Task: estimate the PBE result for Ti3ZrO8 (space group C222, #21).
Answer: unit cell volume 298.1 Å³ and number of formula units Z 2

Q: What does r2SCAN give for Li2AgBi (space group F-43m)?
A: The conventional cell volume (16 atoms) is 313.3 Å³ and the volume per atom is 19.58 Å³.